First-principles data

With r2SCAN+rVV10 with HSE06 band edges, we obtain for C_As in orthorhombic ordered InAs0.75P0.25 (space group Pmm2) (site 2g at 0 0.25 0.75, in the growth that favours it most) a defect formation enthalpy with the Fermi energy at midgap of 2.52 eV. Calculations on Cu_i in cubic cuprous nitride (in equilibrium with the phases into which the crystal would decompose) with r2SCAN with HSE06 band edges yield a defect formation enthalpy with the Fermi energy at midgap of -0.19 eV. With r2SCAN with HSE06 band edges, we obtain for F_O in cubic Ni2Sc2O7 (nickel scandium oxide) (space group Fd-3m) (site 48f at 0.34 0.12 0.12, in equilibrium with the phases into which the crystal would decompose) (remark: further charges may be stable) a defect formation enthalpy with the Fermi energy at midgap of 0.41 eV. Calculations on Cu vacancy in AgCuCdSiSe4 (space group I-4) (in the growth that favours it most) with r2SCAN with HSE06 band edges yield a defect formation enthalpy with the Fermi energy at midgap of 0.19 eV. Calculations on Co_Zr in m-zirconium oxide (in the growth that favours it most) with r2SCAN with HSE06 band edges yield a defect formation enthalpy with the Fermi energy at midgap of 1.34 eV. With r2SCAN+rVV10 with HSE06 band edges, we obtain for Al_Si in tetragonal AgAlSiSe4 (space group I-4) (in the growth that favours it most) (remark: further charges may be stable) a defect formation enthalpy with the Fermi energy at midgap of -0.28 eV. With r2SCAN+rVV10 with HSE06 band edges, we obtain for P_C in monoclinic pentacene (C22H14) (space group P21) (site 2a at 0.4 0.46 0.58, in equilibrium with the phases into which the crystal would decompose) a defect formation enthalpy with the Fermi energy at midgap of 1.74 eV. Calculations on Si_Ga in rhombohedral ZnGaAsS (space group R3m) (in the growth that favours it most) with r2SCAN with HSE06 band edges yield a defect formation enthalpy with the Fermi energy at midgap of 0.31 eV. Calculations on Ge on Te's site in α-GeTe (space group R3m) (in the growth that favours it most) with r2SCAN+rVV10 with HSE06 band edges (remark: further charges may be stable) yield a defect formation enthalpy with the Fermi energy at midgap of 0.66 eV. With r2SCAN with HSE06 band edges, we obtain for Br_Te in orthorhombic CoGeTe (space group Pbca) (in the growth that favours it most) a defect formation enthalpy with the Fermi energy at midgap of 1.25 eV. With r2SCAN+rVV10 with HSE06 band edges, we obtain for Al_Sb in orthorhombic Sr3AlSb3 (strontium aluminum antimonide) (space group Cmce) (site 8f at 0 0.21 0.39, in the growth that favours it most) a defect formation enthalpy with the Fermi energy at midgap of 1.92 eV. With r2SCAN with HSE06 band edges, we obtain for P_i in orthorhombic MgCuP (magnesium copper phosphide) (space group Pnma) (in the growth that favours it most) a defect formation enthalpy with the Fermi energy at midgap of 3.07 eV.